DFT results

Crystal & Space group & Case & Method & Remark & Result & observed \\
\hline
WTa & Imma, No. 74 & - & r²SCAN & - & interband imaginary permittivity ε″ at 3 eV 18; interband imaginary permittivity ε″ at 5 eV 17 & - \\
chalcopyrite SnCdP2 & I-42d, No. 122 & - & HSEsol & of the electrons alone, at long wavelengths & index of refraction (n) 3.14; birefringence magnitude 0.0334 & refractive index = 3.1 (chalcopyrite, at 1600 nm) \\
OsO2F3 & P2_1/c, No. 14 & - & r2SCAN+rVV10 & - & mean Bader charge on osmium atoms 2.90 e; mean Bader charge on oxygen atoms -0.57 e; mean Bader charge on fluorine atoms -0.59 e & - \\
CuPS3 & P42/mnm & at 8 GPa & LDA & - & V/N 16.4 A^3/atom & - \\